Calculated properties

At the PET-OMat-S (machine-learned potential) level, GeSiTa in C2/c, no. 15 shows a unit cell volume (Z = 4) of 187.4 Å³.
At the r2SCAN+rVV10 level, BaSrSbCl in Pnma shows a unit-cell volume (Z = 4) of 578.9 Å³.